{"compound": "Zn2Ga2O5", "space_group": "P21, monoclinic", "method": "r2SCAN", "density [g/cm³]": 6.03, "energy above competing phases [meV/atom]": 45, "cohesive energy [eV/atom]": 4.42}
{"compound": "MgNiCuIn", "space_group": "F-43m, cubic", "method": "r2SCAN", "unscreened plasma energy of free electrons [eV]": 7.27, "lowest plasmon [eV]": 13.11, "sunlight absorbed by an opaque piece [%]": 34, "daylight through a 10 nm film [%]": 26, "mean interband ε2 from 800 to 2500 nm": 7.0}